Computed values

Task: estimate the Boltzmann equation in PET-MAD, on a structure that the potential relaxed and DFT didn't result for La3AsO3 [C2/m] (temperature: 300).
Answer: off-diagonal share of the lattice thermal conductivity at 300 K in an MLIP-based BTE calculation 5.70 %, four-phonon scattering fraction for heat-carrying phonons at 300 K (BTE, MLIP) 5.5 %, phonon mean free path at which the normalized cumulative κL reaches 0.5 (BTE with an MLFF, T = 300 K) 25.2 nm, κ_lat (a axis, 300 K, MLIP-BTE) 3.14 W/(m K), MLIP-BTE κl ∥ b at 300 K 6.13 W/(m K) and c-axis lattice thermal conductivity at 300 K from the Boltzmann transport equation with a machine-learned potential 2.42 W/(m K)